Nb₁₂Mn₃Fe [Fm3̄] (double counting: fixed, bands: r2scan, kelvin: 600) was studied in r2SCAN+DMFT at 600 K with a fixed double counting, where its percentage of magnetic-ion-derived states at the poorer edge of the DMFT gap E_g, reported as 0 if E_g is zero or set by a wide band equals 0.00 %.
Within PBEsol+DMFT at 600 K with a fixed double counting, ZnTi₂Te₄ [Cm] is found to have a percentage of magnetic-ion-derived states at the poorer edge of the DMFT gap E_g, reported as 0 if E_g is zero or set by a wide band of 0.00 %.
CaTb3Mn4O12 [Pm] (j: 1.0, double counting: fixed, bands: r2scan, kelvin: 600) was studied in r2SCAN+DMFT at 600 K with J = 1 eV and a fixed double counting (remark: 4f levels left out), where its percentage of magnetic-ion-derived states at the poorer edge of the DMFT gap E_g, reported as 0 if E_g is zero or set by a wide band equals 0.00 %.
cobaltous sulfide (CoS) [P6₃mc] (double counting: fixed, bands: r2scan, kelvin: 600) was studied in r2SCAN+DMFT at 600 K with a fixed double counting, where its percentage of magnetic-ion-derived states at the poorer edge of the DMFT gap E_g, reported as 0 if E_g is zero or set by a wide band equals 0.00 %.
LiV3Rh4Sb3Te [P-43m] (double counting: fixed, bands: pbesol, kelvin: 600) was studied in PBEsol+DMFT at 600 K with a fixed double counting, where its percentage of magnetic-ion-derived states at the poorer edge of the DMFT gap E_g, reported as 0 if E_g is zero or set by a wide band equals 0.00 %.
Co2Zn [P-3m1] (double counting: fixed, kelvin: 600) was studied in PBEsol+DMFT at 600 K with a fixed double counting, where its percentage of magnetic-ion-derived states at the poorer edge of the DMFT gap E_g, reported as 0 if E_g is zero or set by a wide band equals 0.00 %.
Within PBEsol+DMFT at 600 K with a fixed double counting, Zr₃TiFe₈ [R3m] is found to have a percentage of magnetic-ion-derived states at the poorer edge of the DMFT gap E_g, reported as 0 if E_g is zero or set by a wide band of 0.00 % and a mean persistent Fe moment (DMFT) of 0.98 Bohr magnetons.
MnCoAl2 [I4/mmm] (double counting: fixed, bands: pbesol, kelvin: 600) was studied in PBEsol+DMFT at 600 K with a fixed double counting, where its percentage of magnetic-ion-derived states at the poorer edge of the DMFT gap E_g, reported as 0 if E_g is zero or set by a wide band equals 0.00 %.